Calculated properties

r²SCAN+rVV10 gives Fm-3m BaO(100) on Fd-3m Ge(100), fit 3 a W_sep of 0.727 J m-2, a closest atomic contact across the interface of 1.82 Å and an interfacial dipole of -2.09 eV.